DFT results

cubic BaIrP (P2_13) was studied in GGA-PBE, where its net moment per formula unit equals 0.00 μB.